First-principles data

- LaRh3Ga2 [P6/mmm, #191], (11-21) surface, outermost layer a half-occupied layer of Rh, subsurface LaRh2Ga2: r2SCAN surface energy γ 1.56 J m⁻²
- Bi2Te3 [R3m, #160], conduction electrons: HSE06+SOC maximum PF/τ at room temperature 5.4 ×10¹⁰ W/(m K² s), maximum PF/τ at 600 K 11 ×10¹⁰ W/(m K² s), maximum PF/τ at 900 K 19 ×10¹⁰ W/(m K² s)
- TiIrCoIn [F-43m, #216]: r2SCAN min. optical phonon freq. at Γ (imag. as negative) 159.0 cm⁻¹
- Na3CoCr3Se8 [R-3m, #166]: r2SCAN+SOC MAE per unit volume -1.47 MJ/m³, anisotropy energy E_ani -0.98 meV per magnetic atom, spin magnetization 0.30 T